| Formula | Space group | Case | Functional | Linear specific heat coefficient γ [mJ/(mol K²)] |
|---|---|---|---|---|
| Ti2WSi2 | P4/mbm | - | PBEsol+DMFT | 4.250 |
| cubic MnNi3S4 | P-43m, cubic | in the unit cell of ZnNi3S4 | PBEsol+DMFT | 10.048 |